Calculated properties

rhombohedral Fe3GaC (space group R-3m) was studied in r2SCAN, where its bulk modulus B_0 equals 159 GPa. orthorhombic Zn8SeTe7 (space group Pmm2) was studied in LAK, where its computed bandgap equals 1.79 eV. Within r2SCAN+U shifted to the HSE06 gap, orthorhombic Mn2(HPO3)F2 (space group Pnma) is found to have a n_∞ of 1.62, an ε_∞ of 2.62, an index of refraction at 589 nm of 1.63, a birefringence in the long-wavelength limit of 0.020, a 589 nm birefringence of 0.021 and an Abbe number V_d of 62. Within r2SCAN+U+rVV10, rhombohedral Li2PbMnBr6 (space group R3) is found to have a distance to the convex hull of 38 meV per atom, a density ρ of 4.71 g/cc and a formation energy E_f calculated with spin–orbit coupling (SOC) of -1.320 eV atom⁻¹. triclinic NaDyP2S6 (space group P-1) was studied in HSE06 (remark: 4f levels left out), where its computed minimum vertical gap between the valence and conduction bands equals 3.62 eV. a (001)-oriented inverse trirutile Cr2TeO6 surface (terminated by CrO2 over TeO2) was studied in r2SCAN+U, where its offset of the empty surface band minimum below the bulk CBM equals 0.32 eV and its mean in-plane tensile surface stress equals 0.4 N/m. MoRh2Al8 (space group Immm) was studied in r2SCAN, where its C44 equals 118 GPa, its C55 equals 119 GPa and its C66 equals 87.6 GPa. Within r2SCAN, cubic Ti5Rh3 (space group Im-3m) is found to have a wavelength of the dip in R(λ) of 430 nm and a reflectivity at the dip wavelength of 39 %. Within r2SCAN + spin-orbit coupling, triclinic CaSi2O5 (space group P-1) is found to have a valence-band spin splitting of 0.00 meV, a VB spin-splitting coefficient α of 0.00 eV Å, a spin-orbit-induced spin splitting in the conduction band of 0.00 meV and a CB spin-splitting coefficient α of 0.00 eV Å. Rh2PdAl3 (space group P4/mmm) was studied in vdW-DF3-opt1, where its density of states within about 0.2 eV of the Fermi energy equals 0.339 states/eV per atom. Within r2SCAN, orthorhombic SrMg5Pd2 (space group Immm) is found to have a 450 nm reflectance of 69 %, a 550 nm reflectance of 79 %, a 633 nm reflectance of 81 % and a 650 nm reflectance of 82 %. Within r2SCAN, Y3Co2Si7 (space group Amm2) is found to have a density ρ of 4.86 g/cc.